Computed values

With r²SCAN+rVV10, we obtain for cubic NaCl (110) grown on pyrochlore La2Zr2O7 (110) a separation work of 0.544 J m⁻², a d_min (film–substrate) of 2.28 angstrom and an interface dipole (ID) of 0.343 eV.

Calculations on Hf2AgGa3 [Cm] with r²SCAN yield a stiffness matrix element C44 of 87.8 GPa, a stiffness matrix element C55 of 56.2 GPa, a stiffness matrix element C66 of 70.7 GPa, a stiffness matrix element C15 of -3.4 GPa, a stiffness matrix element C25 of 2.2 GPa and a stiffness matrix element C35 of -5.3 GPa.

Calculations on hexagonal thulium cobalt phosphide Tm2Co12P7 [P-6] with r²SCAN yield a Tm 5d PDOS at EF (states/eV/Tm atom) of 0.30, a Co 3d PDOS at EF (states/eV/Co atom) of 0.49 and a P 3p PDOS at EF (states/eV/P atom) of 0.15.

Calculations on neutral Vac_Pd in orthorhombic intermetallic ScPdZn [Cmcm] (palladium-rich environment) with r²SCAN yield an unrelaxed formation energy E_f of 2.49 eV and a net magnetic moment change Δμ of 0.0 μ_B.

With r²SCAN, we obtain for tetragonal MgBa2Si2O7 [P-42_1m] (at T = 300 K) a 50% thermal conductivity accumulation frequency at 100 nm grain size of 61 cm-1 and a 90% thermal conductivity accumulation frequency at 100 nm grain size of 376 cm-1.

Calculations on monoclinic strontium calcium antimonide SrCa5Sb4 [C2/m] with r²SCAN+rVV10 yield an electron effective mass along a direction 8° from [100] of 0.43 m0, an electron effective mass along the b axis of 0.61 m0 and an effective electron mass at 8° to the ab-plane normal of 1.3 m0.

With r²SCAN, we obtain for a (110)-oriented surface of pyrite-type GeN2 [Pa-3] (outermost layer N, subsurface Ge2N2) a work function of 5.11 eV.

Calculations on K2NaFeF6 [Fm-3m] with r²SCAN, Reuss's bound at 300 K yield a bulk modulus in the Reuss approximation at T = 300 K from the r2SCAN meta-GGA of 43.5 GPa.

With r²SCAN, we obtain for orthorhombic lithium niobium oxide LiNb2O5 [Cmcm] an imaginary part of the interband dielectric function at 0.5 eV of 3.2, an imaginary part of the interband dielectric function at 0.75 eV of 13, an imaginary part of the interband dielectric function at 1 eV of 14, an imaginary part of the interband dielectric function at 1.25 eV of 9.2, an imaginary part of the interband dielectric function at 1.5 eV of 2.0 and an imaginary part of the interband dielectric function at 2 eV of 0.39.

Calculations on rhombohedral lithium protactinium zirconium selenide Li3Pa3ZrSe8 [R-3m] with HSE yield a computed band gap Eg of 0.14 eV.

With HSE, we obtain for O vacancy in Sr3SbBO3 [P63/mmc] a (+1/+2) level relative to the valence band maximum of 0.56 eV, a (+1/+2) level's depth below the conduction band minimum of 2.36 eV, a (0/+1) level relative to the valence band maximum of 1.00 eV and a (0/+1) level's depth below the conduction band minimum of 1.93 eV.

Calculations on orthorhombic intermetallic Zn3Al [Cmmm] with r²SCAN+SOC yield an E_form of 0.03 eV atom⁻¹.

With HSE, we obtain for C20H26O16Zn2 [P-1] a computed min. direct gap of 3.73 eV and a computed fundamental gap including spin–orbit effects of 3.69 eV.

With r²SCAN, we obtain for monoclinic rubidium samarium terbium oxide Rb2SmTbO4 [P2/m] a shortest Tb–O distance of 2.33 angstrom, a shortest Sm–O distance of 2.37 angstrom and a shortest Rb–O distance of 2.92 angstrom.

Calculations on MgCoBr4 [C2/m] with r²SCAN+U+rVV10 yield a shortest Co–Br distance of 2.61 angstrom and a shortest Mg–Br distance of 2.66 angstrom.

Calculations on Nb3Co5B2 [P4/mbm] with r²SCAN yield a stiffness matrix element C11 of 341 GPa, a stiffness matrix element C12 of 193 GPa, a stiffness matrix element C13 of 197 GPa, a stiffness matrix element C33 of 315 GPa, a stiffness matrix element C44 of 155 GPa and a stiffness matrix element C66 of 101 GPa.